Calculated properties

LaAgIn2 [I4/mmm] by DFT-r2SCAN -> energy above hull 38 meV/atom, cohesive energy 3.38 eV/atom, states at Fermi level 0.44 per eV per atom, unenhanced Sommerfeld coefficient 4.16 mJ/(mol K²), density 7.75 g/cm³
Y2MgRh4Sn3 [P-4m2] by DFT-r2SCAN -> energy above hull 128 meV/atom, cohesive energy 4.86 eV/atom, states at Fermi level 0.56 per eV per atom, unenhanced Sommerfeld coefficient 13.2 mJ/(mol K²), density 7.91 g/cm³, formation energy with spin-orbit coupling -0.707 eV/atom
ScMoO2 [R-3m], (11-20)-oriented surface, 7.6 Å thick film by PBEsol+DMFT -> electronic heat capacity coefficient γ 8.880 mJ/(mol K²)
HfNi6Ge4 [P-6m2] by DFT-r2SCAN -> energy above hull 33 meV/atom, cohesive energy 4.91 eV/atom, states at Fermi level 0.63 per eV per atom, unenhanced Sommerfeld coefficient 16.4 mJ/(mol K²), density 9.56 g/cm³, formation energy with spin-orbit coupling -0.381 eV/atom
Sr3YTe4 [Cmmm] by r2SCAN+rVV10 -> energy above hull 39 meV/atom, cohesive energy 4.41 eV/atom, states at Fermi level 0.30 per eV per atom, unenhanced Sommerfeld coefficient 5.60 mJ/(mol K²), density 5.21 g/cm³, formation energy with spin-orbit coupling -1.877 eV/atom
alpha-TiAu by DFT-PBEsol -> lowest optical phonon at the zone centre (negative if imaginary) 105.2 cm⁻¹, mean linear thermal expansion coefficient at 300 K 9.537 10⁻⁶/K, mean Grüneisen parameter at 300 K 1.923, heat capacity at constant pressure at 300 K 48.44 J/(mol K), entropy at 298.15 K 70.40 J/(mol K)
double perovskite Ba2CoMoO6 by r2SCAN+U -> vibrational entropy (50 K) 17 J/(mol K), vibrational entropy (100 K) 63 J/(mol K), vibrational entropy (200 K) 156 J/(mol K), vibrational entropy (298 K) 231 J/(mol K), vibrational entropy (600 K) 386 J/(mol K), vibrational entropy (1000 K) 509 J/(mol K)
MnTeSe4 [C2/m] by r2SCAN+rVV10 -> energy above hull 52 meV/atom, cohesive energy 3.09 eV/atom, states at Fermi level 0.23 per eV per atom, unenhanced Sommerfeld coefficient 3.24 mJ/(mol K²), density 5.64 g/cm³, formation energy with spin-orbit coupling -0.292 eV/atom
MgRuCuGa [F-43m] by DFT-r2SCAN -> energy above hull 102 meV/atom, cohesive energy 3.84 eV/atom, states at Fermi level 0.41 per eV per atom, unenhanced Sommerfeld coefficient 3.84 mJ/(mol K²), density 7.80 g/cm³
half-Heusler ZrNiSn [F-43m] by r2SCAN, harmonic, at constant volume -> harmonic heat capacity at 298 K by r2SCAN 70.2 J/(mol K)
VRuAu2 [P4/mmm] by PBEsol+DMFT -> electronic heat capacity coefficient γ 31.112 mJ/(mol K²)
Ba2CuO3 [Immm], (001) in-plane biaxial strain of -0.75% by PBEsol+DMFT -> electronic heat capacity coefficient γ 2.022 mJ/(mol K²)
PbZrO4 [P2/c] by a learned potential, harmonic, on a structure that the potential relaxed and DFT didn't -> ratio of the lowest phonon gap's upper edge to its lower (1 if there is no gap) by a learned potential 1, zero-point energy by a learned potential 63.9 meV per atom, vibrational entropy at 298 K by a learned potential 121.8 J/(mol K)
PdAg3Au3In5 [P3m1] by PBEsol+DMFT -> electronic heat capacity coefficient γ 11.92 mJ/(mol K²)
Nd2SnS5 [Pbam] by DFT-r2SCAN -> isochoric heat capacity (50 K) 49.6 J/(mol K), isochoric heat capacity (100 K) 113.6 J/(mol K), isochoric heat capacity (200 K) 168.8 J/(mol K), isochoric heat capacity (298 K) 184.0 J/(mol K), isochoric heat capacity (600 K) 195.2 J/(mol K), isochoric heat capacity (1000 K) 198.4 J/(mol K)
TiFe4Si3 [P4/mmm], temperature: 300 by self-consistent phonons (a learned potential corrected by r2SCAN, on DFT's structure as the potential relaxed it when warm) -> vibrational entropy at 300 K by SCPH in a potential corrected to r2SCAN 147.2 J/(mol K), temperature from which it is stable by SCPH in a potential corrected to r2SCAN 0.0 K, anharmonicity σ, without zero-point motion, at 300 K by SCPH in a potential corrected to r2SCAN 0.12